Computed values

Within r2SCAN, cubic barium thorium oxide is found to have a unit cell volume (Z = 1) of 95.70 Å³.